Calculated properties

Formula & Space group & Case & Theory & Result & expt. \\
\hline
EuRuGeSi & P21/m & - & r2SCAN meta-GGA & V/N 19.1 Å^3/atom & - \\
gallium phosphide & - & - & r2SCAN meta-GGA & rigidity modulus 57.9 GPa; E 142 GPa; Poisson's ratio (μ) 0.23; theoretical density 4.13 g/cm³; hydrostatic bulk modulus 87.8 GPa; universal anisotropic index 0.42 & shear modulus = 56.5 GPa, Young's modulus = 142 GPa, Poisson's ratio = 0.307 (zincblende), density = 4.13 g/cm³ (theoretical density), bulk modulus = 88.2 GPa (zincblende, ultrasonic) \\
Pd2Cu4Au3 & C2/m, no. 12 & - & r2SCAN meta-GGA & imaginary part of the interband dielectric function at 0.5 eV 42; imaginary part of the interband dielectric function at 0.75 eV 12; imaginary part of the interband dielectric function at 1 eV 9.8; imaginary part of the interband dielectric function at 1.25 eV 14; imaginary part of the interband dielectric function at 1.5 eV 15; imaginary part of the interband dielectric function at 2 eV 14 & - \\
cinnabar-type mercury selenide & - & +3% biaxial strain in the (11-20) plane & r2SCAN+D3(BJ)-ATM & total energy per atom referenced to zero strain 6.313 meV per atom; average in-plane stress (σxx + σyy)/2 (tensile > 0) 1.169 GPa & - \\
Nd2O2Se(01-11) (P-3m1)/K2PdCl4(111) (P4/mmm) & - & - & r2SCAN+rVV10 & work of separation 0.465 J/m²; closest atomic contact across the interface 2.71 Å; interface dipole Δ 0.106 eV & - \\
YMn2Ga5 & I4/mmm & - & r2SCAN meta-GGA & second-order elastic constant C11 162 GPa; second-order elastic constant C12 30.5 GPa; second-order elastic constant C13 52.1 GPa; second-order elastic constant C33 150 GPa; second-order elastic constant C44 61.6 GPa; second-order elastic constant C66 65.9 GPa & - \\
PtMo2Se4Te2 & P3m1 & - & rev-vdW-DF2 & V/N 23.0 Å^3/atom & - \\
Ta3Nb & Fm-3m, no. 225 & - & r2SCAN+rVV10 & calculated energy band gap 0.00 eV & - \\